1. rock-salt tin telluride in #225: HSEsol (remark: negative for an imaginary frequency, so the structure is unstable in this method) TO phonon at Γ -41.7 cm⁻¹ [experimental value: zone-centre TO phonon 3.2 meV, or 25.8 cm⁻¹ (rock salt, 4 K)]
2. B1 chromium nitride: HSE06+D3 TO phonon at Γ 444 cm⁻¹